Al<sub>2</sub>CaAs<sub>2</sub> [#194], start: r²SCAN, carriers: holes by G0W0 from r²SCAN -> assured density-of-states mass of the holes by G0W0 0.36 mₑ